First-principles data

Crystal, Symmetry, Method, Remark, Result
LuRuO4, P21/c, r2SCAN, has imaginary modes, softest phonon mode frequency (negative if unstable) -10 cm^-1; phonon cut-off frequency ν_max 772 cm^-1; highest LO phonon frequency at Γ 772 cm^-1
Sr2TiMoO6, C2/m, r2SCAN+U, has imaginary modes, softest phonon mode frequency (negative if unstable) -45 cm^-1; phonon cut-off frequency ν_max 814 cm^-1
Sr2CoScAsO3, P4/nmm, r2SCAN, has imaginary modes, softest phonon mode frequency (negative if unstable) -44 cm^-1; phonon cut-off frequency ν_max 734 cm^-1
Sr3Mn2WO9, P-3m1, r2SCAN+U, has imaginary modes, softest phonon mode frequency (negative if unstable) -97 cm^-1